Simulation summary

Calculations on Pd$_6$Pt$_2$Al in P4$_2$/mnm, no. 136 with r2SCAN meta-GGA yield an electrons per atom (filled shells, Pd 4d) of 9.3, a band centre from the Fermi level (filled shells, Pd 4d) of -2.76 eV, an electrons per atom (filled shells, Pt 5d) of 9.0, a band centre from the Fermi level (filled shells, Pt 5d) of -3.10 eV, an electrons per atom (filled shells, Al 3p) of 2.0 and a band centre from the Fermi level (filled shells, Al 3p) of -4.31 eV.